DFT results

| Crystal | Space group | Method | Unit cell volume [Å³] | Number of formula units Z |
|---|---|---|---|---|
| hexagonal Ga3Al2N5 | No. 187 | r2SCAN | 120.1 | 1 |